Crystal  Symmetry  Functional  Result
NbMoTi6  #123  DFT (r2SCAN)  conventional cell volume 135.3 Å³; number of atoms in the cell 8; volume per atom 16.91 Å³
TlInS2-II  R-3m  DFT (r2SCAN)  conventional cell volume (hexagonal axes) 291.1 Å³; number of formula units Z 3; volume per atom 24.26 Å³
Y3ZnAlIn  I4/mmm  DFT (r2SCAN)  conventional cell volume 580.8 Å³; number of formula units Z 4
CoNiGeSi  #4  DFT-PBE  conventional cell volume 96.02 Å³; number of atoms in the cell 8
PtAsS  #187  DFT (r2SCAN)  conventional cell volume (9 atoms) 332.6 Å³
ordered Hf0.5Ti0.5O2  #26  DFT-PBEsol  conventional cell volume (12 atoms) 220.4 Å³
Mg4Mn5(AsO4)6  #82  r²SCAN+U  conventional cell volume 919.6 Å³; number of formula units Z 2; volume per atom 11.79 Å³
KAg2Te2  #11  r²SCAN+rVV10  conventional cell volume (10 atoms) 278.4 Å³
Sb3Te4  #166  vdW-DF-cx  conventional cell volume (hexagonal axes, 21 atoms) 657.9 Å³
MgMn2O8  #164  optB86b-vdW+U  conventional cell volume 148.0 Å³; number of atoms in the cell 11
Ca3O2  #11  DFT (r2SCAN)  conventional cell volume (Z = 16) 1519 Å³; volume per atom 18.99 Å³
KI2  #2  PET-OMAD-S (machine-learned potential)  conventional cell volume (Z = 2) 275.1 Å³; volume per atom 45.84 Å³
SiSn  P63mc  GFN1-xTB (tight binding)  conventional cell volume 110.1 Å³; number of formula units Z 2
Sn3Se4  Pbam  DFT-PBE  conventional cell volume (14 atoms) 422.9 Å³; volume per atom 30.21 Å³
ordered Sn0.125Ge0.125Si0.75  #25  GFN1-xTB (tight binding)  conventional cell volume 186.5 Å³; number of atoms in the cell 8
TaVO5  #25  DFT (r2SCAN)  conventional cell volume 181.5 Å³; number of atoms in the cell 14
Co2AgS4  #227  DFT-PBEsol  conventional cell volume 886.3 Å³; number of atoms in the cell 56; volume per atom 15.83 Å³
VCoSb  #216  DFT (r2SCAN)  conventional cell volume (12 atoms) 196.3 Å³
CaSi2B2O8  #2  DFT (r2SCAN)  conventional cell volume 216.6 Å³; number of atoms in the cell 26; volume per atom 8.330 Å³
schreibersite (triiron phosphide)  -  HSE06+D3  conventional cell volume 369.3 Å³; number of atoms in the cell 32
HfTi2NbN4  #10  PET-MAD-S 1.6 (machine-learned potential)  conventional cell volume 82.86 Å³; number of atoms in the cell 8; volume per atom 10.36 Å³
ordered GaTe0.375Se0.375S0.25  #8  SevenNet-0+D3(BJ) (machine-learned potential)  conventional cell volume (32 atoms) 830.3 Å³
Pb2HfZrO6  #160  DFT-PBEsol  conventional cell volume (hexagonal axes) 429.3 Å³; number of formula units Z 3
Ca2RhAlO6  #12  SevenNet-0 (machine-learned potential)  conventional cell volume (20 atoms) 222.9 Å³; volume per atom 11.14 Å³
ZnWO3  #70  hybrid DFT (HSE06)  conventional cell volume 933.6 Å³; number of atoms in the cell 80
Tl2CdGeSe4  I-42m  DFT (LDA)  conventional cell volume (Z = 2) 400.3 Å³
Ca2AuN  #166  hybrid DFT (HSE06)  conventional cell volume (hexagonal axes, 12 atoms) 247.1 Å³
alpha-germanium telluride  -  MACE-MPA-0 (machine-learned potential)  conventional cell volume (hexagonal axes) 171.5 Å³; number of formula units Z 3
rutile tin dioxide  #136  mBEEF  conventional cell volume (Z = 2) 72.92 Å³
Cs2PrTe2Br  #164  r²SCAN+rVV10  conventional cell volume (6 atoms) 258.2 Å³
magnesium polonide  #166  DFT (r2SCAN)  conventional cell volume (hexagonal axes) 865.8 Å³; number of atoms in the cell 30; volume per atom 28.86 Å³
Cu8Sn  #139  DFT-PBEsol  conventional cell volume (18 atoms) 223.6 Å³